## Ba-Sr-Zn compound BaSrZn4 [Imm2, No. 44]
r²SCAN results
magnitude of the Sr quadrupole coupling constant: 14.4 MHz
frequency of the uppermost Sr NQR line: 2.34 MHz